DFT results

Compound; Space group; Functional; Remark; Result
VMnRuGa; No. 99; r²SCAN; -; "imaginary part of the dielectric constant due to interband transitions at 0.5 eV 26; imaginary part of the dielectric constant due to interband transitions at 0.75 eV 29; imaginary part of the dielectric constant due to interband transitions at 1 eV 17; imaginary part of the dielectric constant due to interband transitions at 1.25 eV 14; imaginary part of the dielectric constant due to interband transitions at 1.5 eV 28; imaginary part of the dielectric constant due to interband transitions at 2 eV 31"
Ca2AlSbO6; No. 12; SevenNet-0+D3(BJ) (machine-learned potential); -; enthalpy of formation -2.7 eV/atom
I2BrF; No. 12; TPSS; doubtful: it includes the strain energy of another functional's geometry; enthalpy of formation -0.5 eV/atom
Pd6NiAl; No. 123; r²SCAN; -; enthalpy of formation -0.3 eV/atom